## cubic NaBa2OsO6 (space group Fm-3m), (111) facet, outermost layer a half-occupied layer of Na, subsurface Ba
r2SCAN results
local moment on the osmium atoms nearest the surface: 0.41 μ_B

## triclinic AgNi(SO4)2 (space group P-1), (010) facet, outermost layer O (out of SO), subsurface S (out of SO) and O
r2SCAN results
local moment on the nickel atoms nearest the surface: 1.62 μ_B
local moment on the silver atoms nearest the surface: 0.40 μ_B

## cubic Laves phase YCo2 (space group Fd-3m), (100) facet, outermost layer a half-occupied layer of Y, subsurface 2 Co
r2SCAN results
local moment on the yttrium atoms nearest the surface: 0.30 μ_B
local moment on the cobalt atoms nearest the surface: 1.63 μ_B

## tetragonal BaLa2CoS5 (space group I4/mcm), (101) facet, outermost layer a half-occupied layer of S, subsurface La
r2SCAN results
local moment on the cobalt atoms nearest the surface: 2.29 μ_B

## monoclinic Rb2WCl6 (space group C2/m), (001) facet, outermost layer RbCl3, subsurface W
r2SCAN+U+rVV10 results
local moment on the tungsten atoms nearest the surface: 1.25 μ_B

## hexagonal Cs3Cr2Br9 (space group P63/mmc), (0001) facet, outermost layer Cs, subsurface 3 Br
r2SCAN+U+rVV10 results
local moment on the chromium atoms nearest the surface: 2.86 μ_B

## tetrataenite (FeNi), (101) facet, outermost layer FeNi, subsurface FeNi
r2SCAN results
local moment on the iron atoms nearest the surface: 3.12 μ_B
local moment on the nickel atoms nearest the surface: 0.81 μ_B

## Ba3GaO5 (space group I4/mcm), (101) surface, ending in half a plane of O over Ba
r2SCAN results
local moment on the oxygen atoms nearest the surface: 0.84 μ_B

## hexagonal manganese monoantimonide, (0001) facet, outermost layer a half-occupied layer of Mn, subsurface Sb
r2SCAN results
local moment on the manganese atoms nearest the surface: 4.20 μ_B

## ScMn2 (space group Cmcm), (110) surface, ending in Sc2Mn over 2 Mn
r2SCAN results
local moment on the manganese atoms nearest the surface: 4.02 μ_B

## orthorhombic bismuth manganese trioxide, (100) facet, outermost layer 2 O, subsurface Bi
r2SCAN results
local moment on the manganese atoms nearest the surface: 3.12 μ_B

## MnPt8 (space group I4/mmm), (301) surface, ending in MnPt8 over MnPt8
r2SCAN results
local moment on the manganese atoms nearest the surface: 4.24 μ_B